First-principles data

SrMnPF (space group P4/nmm, No. 129) (T = 600 K) was studied in r2SCAN, where its cutoff frequency for 50% of the phonon heat transport in 100 nm grains equals 83 cm-1 and its cutoff frequency for 90% of the phonon heat transport in 100 nm grains equals 173 cm-1.

Within r²SCAN+U+rVV10, Cr2O5 (space group Pmmn) (at 300 K) is found to have a cutoff frequency for 50% of the phonon heat transport in 100 nm grains of 98 cm-1 and a cutoff frequency for 90% of the phonon heat transport in 100 nm grains of 385 cm-1.